{"formula": "Ag2ScInSe4", "sg": "I-4", "xc": "r2SCAN+rVV10", "cell volume V [Å³]": 438.1, "number of formula units Z": 2}
{"formula": "cubic Cu4AlTa", "sg": "F-43m", "xc": "PET-OMat-S (machine-learned potential)", "conventional cell volume (Z = 4) [Å³]": 321.5}
{"formula": "cubic magnesium silicide", "xc": "SevenNet-l3i5 (machine-learned potential)", "unit cell volume [Å³]": 257.3, "number of atoms in the cell": 12, "volume per atom [Å³]": 21.44}
{"formula": "monoclinic Al2Zn4Cd", "sg": "C2/m", "xc": "PET-OMAD-S (machine-learned potential)", "unit cell volume (Z = 2) [Å³]": 229.2, "volume per atom [Å³]": 16.37}
{"formula": "Fe3GaSi2", "sg": "P-3m1", "xc": "DFT-r2SCAN", "volume of the conventional unit cell [Å³]": 63.60, "number of atoms in the cell": 6}
{"formula": "orthorhombic Pt7HgBa16O24", "sg": "Cmmm", "xc": "DFT-HSE06", "unit cell volume [Å³]": 1701, "number of atoms in the cell": 96, "volume per atom [Å³]": 17.72}
{"formula": "trigonal Pb3MgNb2O9 (lead magnesium niobate)", "sg": "P-3m1", "xc": "DFT-PBE", "volume of the conventional unit cell [Å³]": 202.7, "number of formula units Z": 1}
{"formula": "tetragonal CdMgS2", "sg": "I-42d", "xc": "DFT (LDA)", "cell volume V [Å³]": 364.2, "number of formula units Z": 4}
{"formula": "ZnNiMnO4", "sg": "Imma", "xc": "r2SCAN+U", "cell volume [Å³]": 284.5, "number of atoms in the cell": 28}
{"formula": "pyrite-type platinum diantimonide", "sg": "Pa-3", "xc": "DFT-r2SCAN", "cell volume (12 atoms) [Å³]": 275.2, "volume per atom [Å³]": 22.93}
{"formula": "La6YAl2", "sg": "C2/m", "xc": "DFT-r2SCAN", "cell volume V (18 atoms) [Å³]": 593.8, "volume per atom [Å³]": 32.99}
{"formula": "orthorhombic Ga3Fe3Mn2", "sg": "Pmmm", "xc": "DFT-r2SCAN", "unit-cell volume [Å³]": 103.6, "number of atoms in the cell": 8}
{"formula": "defect chalcopyrite HgGa2S4", "sg": "I-4", "xc": "WC", "volume of the conventional unit cell [Å³]": 315.3, "number of formula units Z": 2, "volume per atom [Å³]": 22.52}
{"formula": "AlCrSe3", "sg": "Pnma", "xc": "DFT-r2SCAN", "unit cell volume (Z = 4) [Å³]": 479.0}
{"formula": "tetragonal Ga2Pt4Ca", "sg": "I4/mmm", "xc": "DFT-r2SCAN", "cell volume (14 atoms) [Å³]": 234.4}
{"formula": "triclinic HfSi2GeO8", "sg": "P-1", "xc": "SevenNet-0 (machine-learned potential)", "unit cell volume [Å³]": 114.2, "number of formula units Z": 1}
{"formula": "monoclinic BiCu5", "sg": "C2/m", "xc": "DFT-PBEsol", "volume of the conventional unit cell [Å³]": 168.6, "number of atoms in the cell": 12}
{"formula": "trigonal HgCd2Mg2Se5", "sg": "P3m1", "xc": "DFT-PBE", "unit cell volume [Å³]": 577.3, "number of atoms in the cell": 20}
{"formula": "cubic IrMnHfGe", "sg": "F-43m", "xc": "DFT (LDA)", "conventional cell volume (16 atoms) [Å³]": 225.6}
{"formula": "tetragonal Sn4Zn3CdN8", "sg": "P-4m2", "xc": "r2SCAN+rVV10", "conventional cell volume [Å³]": 221.6, "number of formula units Z": 1, "volume per atom [Å³]": 13.85}
{"formula": "cubic Pb3Sr", "sg": "Pm-3m", "xc": "PET-OMAD-S (machine-learned potential)", "unit cell volume [Å³]": 120.8, "number of formula units Z": 1}
{"formula": "hexagonal NiCoP", "sg": "P-62m", "xc": "DFT-PBEsol", "unit cell volume (9 atoms) [Å³]": 93.83, "volume per atom [Å³]": 10.43}
{"formula": "tetragonal Ta2SrBaN2O4", "sg": "I-42m", "xc": "DFT-PBEsol", "cell volume [Å³]": 267.3, "number of atoms in the cell": 20}
{"formula": "RaBaBi", "sg": "I4/mmm", "xc": "r2SCAN+rVV10", "cell volume (Z = 4) [Å³]": 558.8, "volume per atom [Å³]": 46.57}